Calculated properties

Crystal; Space group; System; Method; Remark; Result
TiSi2C3; P3m1, trigonal; uniaxially strained by -1% along [0001]; PBEsol on HSE06 bands+SOC; doubtful; "electron mobility averaged over all directions at 300 K 115.8 cm²/(V s); μ_n (∥ stress, 300 K) 5.336 cm²/(V s); mean transverse electron mobility (⊥ to the loading axis, 300 K) 171.0 cm²/(V s)"
Zn2CdBeS4; R3m, rhombohedral; -; SevenNet-0 (machine-learned potential); without LO-TO splitting; top zone-centre optical mode 587 1/cm
SnCd2Se3S; Cm, monoclinic; -; B3PW91; -; theoretical bandgap energy 2.43 eV
GaMn12Y2Ge11; P6mm, hexagonal; -; r²SCAN; -; on-site magnetic moment m_Ga -0.08 μ_B
La3AlO6; Cmc21; (110) surface, ending in O over La and O, from the bulk band edges; r²SCAN; -; surface IP 5.00 eV
NaLiMoF6; C2/c; -; r2SCAN+U; -; "Mo–F nearest-neighbor distance 1.94 Å; Li–F nearest-neighbor distance 1.95 Å; Na–F nearest-neighbor distance 2.27 Å"
Bi4O7; P-1; -; r²SCAN; -; "peak center of the strongest Raman line 629 1/cm; integrated intensity of the strongest Raman line as a percentage of the total 25; Raman efficiency (strongest line) 2800 ×10⁻⁹ per cm per sr; combined scattering efficiency of all Raman-active modes 11000 ×10⁻⁹ per cm per sr; Tr(ε_∞)/3 6.09"
Na4Pu3SbS8; R-3m; -; r²SCAN; -; "opposite-spin valence band edge below the VBM 0.86 eV; energy of the other spin channel's band edge above the conduction band minimum 0.50 eV"